Calculated properties

orthorhombic Cs$_{2}$PtO$_{3}$ (space group #71) by r2SCAN meta-GGA -> unit cell volume (Z = 2) 263.5 Å³
tetragonal Cs$_{2}$AgYCl$_{6}$ (space group #123) by PET-MAD-S 1.6 (machine-learned potential) -> volume of the conventional unit cell (10 atoms) 319.9 Å³, volume per atom 31.99 Å³
BaSb2 (space group C2/m) by PET-OMat-S (machine-learned potential) -> unit cell volume (6 atoms) 225.0 Å³
L12 TaIr3 (space group Pm-3m) by rMS-RPBEl -> volume of the unit cell 58.55 Å³, number of formula units Z 1